Simulation summary

MoNiPdPt (space group P4mm) | r²SCAN | reflectivity at 450 nm 66 % | reflectivity at 550 nm 65 % | reflectivity at 633 nm 65 % | reflectivity at 650 nm 66 %